Computed values

r2SCAN+rVV10 predicts that Al1 Cs1 H8 N4 [P4/n] has a DOS effective mass m_d* of the conduction band of 0.41 m₀, a conduction band effective density of states N_c at 300 K of 6.5e+18 cm^-3, a CB1–CB2 separation of 0.97 eV, a hole eff. mass of 6.8 m₀, a valence-band density-of-states effective mass of 11 m₀ and a hole effective density of states (Nv) at 300 K of 9.4e+20 cm^-3.
MACE-MPA-0 (machine-learned potential) predicts that Ag2 Ba1 Mn1 S4 [I222] (remark: doubtful: it relaxed to a cell whose proportions differ from the given one's by over 8%) has a volume per atom of 24 Å³ per atom.
r2SCAN gives a (114) slab of Ru1 Zn3 [I4/mmm] (Ru1 Zn3-terminated, with Ru1 Zn3 beneath) a work function φ of 4.7 eV.
r2SCAN predicts that the (010) surface of ScTi2N2 [Immm] (4.1 Å film) has an electronic DOS in a window of about ±0.2 eV centered on the Fermi energy of 0.718 states/eV per atom.
r2SCAN gives Au6 Mg5 [Immm] a partial DOS of Au 5d states at E_F per eV and Au atom of 0.047.
r2SCAN+U predicts that Sr3FeMoO7 [I4mm] has a shear modulus of 66.0 GPa, a Young's modulus (Y) of 169 GPa, a Poisson ratio (ν) of 0.28, a D_calc of 5.40 g/cm^3, a hydrostatic bulk modulus of 128 GPa and a universal anisotropic index of 0.24.
HSE06 with spin–orbit coupling predicts that the junction between GaAs and Al0.0625Ga0.9375P0.6875Sb0.3125 (substrate: GaAs(001)) has a valence band lineup (first layer measured from the second layer) of -0.153 eV, a theoretical band gap of the first layer of 1.304 eV and a theoretical band gap of the second layer of 1.461 eV.
r2SCAN+rVV10 gives CsNd2CuSe4 [Cmcm] a stiffness matrix element C11 of 91.6 GPa, a stiffness matrix element C12 of 34.5 GPa, a stiffness matrix element C13 of 23.2 GPa, a stiffness matrix element C22 of 71.4 GPa, a stiffness matrix element C23 of 37.0 GPa and a stiffness matrix element C33 of 84.0 GPa.
r2SCAN+rVV10 gives non-crystalline Si93N7 (at.%, ρ = 2.336 g/cm³) (remark: a learned potential made the glass) a c_v (harmonic, 500 K) of 0.837 J/(g K) and a c_v (harmonic, 600 K) of 0.861 J/(g K).
r2SCAN with spin–orbit coupling predicts that mobile electrons in Ag1 As1 O6 Se1 [P312] (remark: The undoped crystal's own electrons and holes change the coefficient by 10 μV/K or more up to 10¹⁹ per cm³ at 900 K, and the second set's often at heavier doping and lower temperature too. Those values hang on the gap, and on giving electrons and holes the same relaxation time. r2SCAN usually makes a gap too narrow. HSE06 gives these bands a gap of 1.97 eV) has a Seebeck coefficient S at T = 300 K and doping concentration 1e+18 cm⁻³ of -373 μV/K, a Seebeck coefficient S at T = 300 K and doping concentration 1e+19 cm⁻³ of -185 μV/K and a Seebeck coefficient S at T = 300 K and doping concentration 1e+20 cm⁻³ of -55 μV/K.
r2SCAN+rVV10 predicts that S4 Sn3 Sr1 [Pm] has a vibrational Helmholtz energy A_vib at 50 K of 27 meV per atom, a vibrational Helmholtz energy A_vib at 100 K of 21 meV per atom, a vibrational Helmholtz energy A_vib at 298 K of -36 meV per atom, a vibrational Helmholtz energy A_vib at 600 K of -183 meV per atom and a vibrational Helmholtz energy A_vib at 1000 K of -439 meV per atom.
r2SCAN+U shifted to the HSE06 gap gives NiSnO3 [R-3] a direct absorption onset at α = 1 μm⁻¹ of 4.01 eV, a theoretical absorption onset relative to the band gap of 0.59 eV, a direct absorption onset at α = 10 μm⁻¹ of 4.82 eV, a direct optical absorption coefficient α at λ = 589 nm of 0.00 per μm and a limiting efficiency of a 0.5-micrometre-thick solar cell based on the direct absorption spectrum of 0.2 %.
the RPA on formation and cohesion (on r2SCAN's orbitals) gives Co4 Fe5 [I4/mmm] (remark: from ferromagnetic hcp Co) a RPA formation energy of -0.14 eV per atom.
r2SCAN gives a neutral C vacancy in B2 C1 Nd1 Rh2 [I4/mmm] (C-rich conditions) a ΔE_f of -0.1 eV.
r2SCAN+U gives K4 O12 Pb1 Pu3 [R-3] a magnetization M of 0.0 Bohr magnetons per atom.
r2SCAN gives a (101) slab of In3 La2 Rh4 [Cmce] a surface energy σ of 1.2 J/m².
r2SCAN+rVV10 with HSE06 band edges predicts that tetragonal CuGaS2(110) grown on wolframite InNbO4(110) has a valence band lineup (film measured from the substrate) of 2.71 eV and a conduction band lineup (film measured from the substrate) of 0.02 eV.
r2SCAN gives Ir4 P3 Ti1 Y2 [P-4m2] a DOS at E_F with SOC of 0.59 per eV per atom and a cohesive energy with SOC of 5.97 eV per atom.
PBEsol+D3 gives ordered AlP0.8As0.2 [I-4m2] (remark: doubtful: it includes the strain energy of another functional's geometry) an enthalpy of formation of -0.5 eV per atom.
r2SCAN+rVV10 predicts that Nb1 Te4 W1 [Cm] has a zz component of the Nb electric-field-gradient tensor in its principal axis system of -4.08 ×10²¹ V/m², a niobium electric field gradient (EFG) asymmetry parameter of 0.39, an absolute value of the nuclear quadrupole coupling constant of niobium of 31.5 MHz, a max. NQR freq. (Nb) of 5.19 MHz, a zz component of the W electric-field-gradient tensor in its principal axis system of -15.6 ×10²¹ V/m² and a tungsten electric field gradient (EFG) asymmetry parameter of 0.95.
r2SCAN gives ordered Ta2.5Nb2.5Si3 [Cm] a bulk modulus B_0 of 212 GPa.
r2SCAN+U shifted to the HSE06 gap gives Ba1 La3 O12 Ti4 [P1] a refractive index (589 nm, 3° from c) of 1.41, a refractive index for 589 nm light polarised at an angle of 42° to the a-axis of 1.36 and a refractive index at 589 nm in a direction 42° from the b axis of 2.29.
r2SCAN shifted to the HSE06 gap gives C3 N3 O1 Tl1 [C2/c] a refractive index (589 nm, 61° from c) of 1.94, a refractive index for 589 nm light polarised parallel to the b-axis of 2.00 and a refractive index for 589 nm light polarised at an angle of 21° to the a-axis of 2.11.
r2SCAN+rVV10 predicts that C23H28N2O5 [C2] has an energy above the ground-state hull of 148 meV per atom, a cohesive energy per atom of 4.84 eV per atom and a D_calc of 1.33 g/cm^3.